Calculated properties

DFT-r2SCAN predicts that LiYPt2 (Fm-3m) has a total magnetic moment of 0.00 μB/formula unit.
r²SCAN+rVV10 predicts that BaZn2O3 (Cmc21) has a total magnetic moment of 0.00 μB/formula unit.
RPBE gives MnIr2NiAl4 (Cmmm) (remark: another spin order may be lower) a total magnetic moment of 1.09 μB/formula unit.
r²SCAN+rVV10 predicts that B1 lanthanum bismuthide has a total magnetic moment of 0.00 μB/formula unit.
DFT-r2SCAN predicts that InAl2F9 (P321) has a total magnetic moment of 0.00 μB/formula unit.
vdW-DF-C09 predicts that CrFCl2 (Immm) (remark: other calculations of this phase find no net moment) has a total magnetic moment of 3.0 μB/formula unit.
DFT-r2SCAN gives Ag2Al (P4/nmm) a total magnetic moment of 0.00 μB/formula unit.
HSE12 gives Rh2NiSn (Fm-3m) a total magnetic moment of 1.51 μB/formula unit.